DFT results

La2Ni3Sb4 (P-4m2, no. 115) / r²SCAN / absorption of a small sphere in water (400 to 700 nm) 17 μm²/μm³ / absorption of a small sphere in water (700 to 1350 nm) 6.7 μm²/μm³
HfNbB4 (Immm, no. 71) / r²SCAN / absorption of a small sphere in water (400 to 700 nm) 19 μm²/μm³ / absorption of a small sphere in water (700 to 1350 nm) 4.7 μm²/μm³
CaFe2Ga2C (P4/mmm, no. 123) / r²SCAN / absorption of a small sphere in water (400 to 700 nm) 15 μm²/μm³ / absorption of a small sphere in water (700 to 1350 nm) 7.1 μm²/μm³
Zr2NiPtCu2In2 (P-4m2, no. 115) / r²SCAN / absorption of a small sphere in water (400 to 700 nm) 12 μm²/μm³ / absorption of a small sphere in water (700 to 1350 nm) 4.9 μm²/μm³